Computed values

r2SCAN gives cubic CsSn<sub>6</sub> (space group Fm-3) a magnetic moment of 0.00 μB/formula unit.
HSE06 gives tetragonal Mn<sub>5</sub>Fe<sub>2</sub>Ni<sub>7</sub> (space group P4/mmm) (remark: another spin order may be lower) a magnetic moment of 33.52 μB/formula unit.
r²SCAN+rVV10 gives triclinic Rb<sub>4</sub>Ag<sub>2</sub>H<sub>3</sub>I<sub>4</sub>F<sub>5</sub> (space group P1) a magnetic moment of 0.00 μB/formula unit.
r2SCAN predicts that trigonal Zr<sub>2</sub>CTe<sub>2</sub> (space group P-3m1) has a magnetic moment of 0.00 μB/formula unit.
r2SCAN gives rhombohedral Y<sub>2</sub>Ir<sub>6</sub>P (space group R-3m) a magnetic moment of 0.00 μB/formula unit.
r²SCAN+rVV10 predicts that orthorhombic CsGdSiS<sub>4</sub> (space group P2<sub>1</sub>2<sub>1</sub>2<sub>1</sub>) has a magnetic moment of 0.00 μB/formula unit.
r2SCAN gives tetragonal NiRhSn<sub>4</sub> (space group P4/mmm) a magnetic moment of 0.00 μB/formula unit.
HSE06 predicts that CuWO4 (space group P-1) (remark: other calculations of this phase find no net moment) has a magnetic moment of 1.00 μB/formula unit.
LDA gives hexagonal KMnCO<sub>3</sub>F (space group P-6m2) (remark: not the ground state) a magnetic moment of 5.00 μB/formula unit.
PBEsol+SOC gives cubic triiron tetrasulfide (space group Fd-3m) (remark: doubtful) a magnetic moment of 1.81 μB/formula unit.
HSE06 gives VO2 (space group I41/amd) (remark: another spin order may be lower) a magnetic moment of 1.00 μB/formula unit.
HSEsol predicts that monoclinic Zn<sub>2</sub>Si<sub>2</sub>AsP<sub>3</sub> (space group C2) has a magnetic moment of 0.00 μB/formula unit.
r2SCAN predicts that cubic Mg<sub>3</sub>MnO<sub>4</sub> (space group Pm-3m) has a magnetic moment of 0.00 μB/formula unit.
r2SCAN gives ThV2Si2N (space group P4/mmm) a magnetic moment of 0.00 μB/formula unit.
r2SCAN predicts that CdZnAs4 (space group Pc) has a magnetic moment of 0.00 μB/formula unit.
r2SCAN predicts that triclinic Gd<sub>3</sub>AlO<sub>6</sub> (space group P-1) has a magnetic moment of 0.00 μB/formula unit.
MS2 predicts that trigonal MnNiTe<sub>2</sub> (space group P-3m1) (remark: doubtful) has a magnetic moment of 3.07 μB/formula unit.
r2SCAN predicts that trigonal Pb<sub>2</sub>Cu<sub>2</sub>F<sub>15</sub> (space group P321) has a magnetic moment of 0.00 μB/formula unit.
r²SCANh predicts that monoclinic dipotassium ditungstate (space group P2<sub>1</sub>/c) has a magnetic moment of 0.00 μB/formula unit.
r²SCAN+rVV10 gives monoclinic Bi<sub>4</sub>O<sub>2</sub>(SO<sub>4</sub>)S<sub>3</sub> (space group Cm) a magnetic moment of 0.00 μB/formula unit.
HISS predicts that hexagonal NaPuCO5 (space group P63/mmc, hexagonal) (remark: other calculations of this phase find no net moment) has a magnetic moment of 3.00 μB/formula unit.
PBEsol gives UPd2Al3 (space group P6/mmm) (remark: not the ground state) a magnetic moment of 2.13 μB/formula unit.
r2SCAN gives Ca2TiRuO6 (space group P21/c) a magnetic moment of 2.0 μB/formula unit.
r²SCAN+rVV10 gives rhombohedral Pa<sub>2</sub>H<sub>2</sub>SeS<sub>2</sub> (space group R-3m) a magnetic moment of 2.00 μB/formula unit.